Simulation summary

r2SCAN meta-GGA predicts that rhombohedral Hf2V3Ga (R-3m, rhombohedral) has a plasma frequency ω_p of 3.65 eV, a Fermi-surface rms average of v_F of 2.74 ×10⁵ m/s, a ρλ of 11.0 ×10⁻¹⁶ Ω m², a minimum plasma energy ħω_p of 3.50 eV, a highest plasma frequency ω_p in any direction of 3.94 eV and a resistivity scaling figure of merit ρλ for the best axis of 9.38 ×10⁻¹⁶ Ω m².